La2Mg4IrAu [Amm2, orthorhombic] by DFT (r2SCAN) -> unscreened intraband plasma energy 2.91 eV, smallest principal Drude plasma energy ħω_p 1.93 eV, lowest plasmon excitation energy 11.42 eV, LSPR quality factor −ε′/ε″ (λ = 633 nm) 0.13, αs (opaque sample) 41 %, T_vis of a 10 nm film 25 %
Eu3Pt7B2 [R-3m, rhombohedral] by DFT (r2SCAN) -> unscreened intraband plasma energy 2.70 eV, smallest principal Drude plasma energy ħω_p 2.12 eV, LSPR quality factor −ε′/ε″ (λ = 633 nm) 0.41, αs (opaque sample) 40 %, T_vis of a 10 nm film 28 %, average imaginary part of the interband relative permittivity (800–2500 nm) 45
SrGa4 [I4/mmm] by DFT (r2SCAN) -> unscreened intraband plasma energy 4.84 eV, smallest principal Drude plasma energy ħω_p 2.92 eV, lowest plasmon excitation energy 13.23 eV, αs (opaque sample) 38 %, T_vis of a 10 nm film 16 %, spectral width of the hyperbolic regime 0.21 eV
La6AsSe3S2 [C2/m] by r2SCAN+rVV10 -> unscreened intraband plasma energy 3.72 eV, smallest principal Drude plasma energy ħω_p 3.07 eV, lowest plasmon excitation energy 1.94 eV, width of the transparent region above the plasmon frequency 0.00 eV, αs (opaque sample) 48 %, T_vis of a 10 nm film 76 %